crystal  space group  method  result
In4NP3  P3m1  GFN1-xTB (tight binding)  cell volume V (8 atoms) 195.5 Å³; volume per atom 24.43 Å³
AuSbSn2  R-3m  PET-OMAD-S (machine-learned potential)  cell volume V (hexagonal axes) 299.8 Å³; number of atoms in the cell 12
Ba3Br10Pb2  Pnma  r2SCAN+rVV10  cell volume V (60 atoms) 1936 Å³
O6Pt2Sn  C2/m  r2SCAN+D3(BJ)  cell volume V (18 atoms) 218.6 Å³
Ag2CoCu3  P-3m1  r2SCAN meta-GGA  cell volume V (6 atoms) 81.00 Å³
As2Mn2Sr2Te5Zn4  I-4m2  r2SCAN+rVV10  cell volume V 796.8 Å³; number of formula units Z 2
BGa2InN4  Cm  GFN1-xTB (tight binding)  cell volume V 188.2 Å³; number of atoms in the cell 16
Al2PSb  P3m1  r2SCAN meta-GGA  cell volume V 98.89 Å³; number of formula units Z 1; volume per atom 24.72 Å³
CrO5P  P42/mbc  r2SCAN+U  cell volume V 689.9 Å³; number of formula units Z 8; volume per atom 12.32 Å³
Pt8Tc  I4/mmm  r2SCAN meta-GGA  cell volume V 273.8 Å³; number of atoms in the cell 18; volume per atom 15.21 Å³
GaInO4Zn  R3m  DFT-LDA  cell volume V (hexagonal axes, 21 atoms) 238.8 Å³; volume per atom 11.37 Å³
Mn4GeSe8  R-3m  r2SCAN meta-GGA  cell volume V (hexagonal axes, Z = 3) 875.2 Å³
VNi2Zn  P4/mmm  r2SCAN meta-GGA  cell volume V (4 atoms) 46.31 Å³; volume per atom 11.58 Å³
BeCsSe3Y  Cmcm  HSE06 hybrid DFT  cell volume V (24 atoms) 706.3 Å³
Au2Ga2Mg2Sc  R-3m  r2SCAN meta-GGA  cell volume V (hexagonal axes, Z = 3) 389.0 Å³; volume per atom 18.52 Å³
O2Se  Pna21  r2SCAN+rVV10  cell volume V 182.2 Å³; number of atoms in the cell 12; volume per atom 15.18 Å³